Calculated properties

crystal & space group & theory & refractive index at 589 nm (at 42° from c) & refractive index at 589 nm (along b) & refractive index at 589 nm (at 25° from a) \\
\hline
Cs$_{2}$SrPaSe$_{4}$ & P2/m, monoclinic & r²SCAN+rVV10 shifted to the HSE06 gap & 2.14 & 2.22 & 2.25 \\